Cd4ZnS2Se3 (space group Imm2) | PBEsol | unit cell volume: 508.5 Å³ | number of formula units Z: 2
tetragonal RuGa3 (space group #136) | PBE | unit cell volume: 289.3 Å³ | number of formula units Z: 4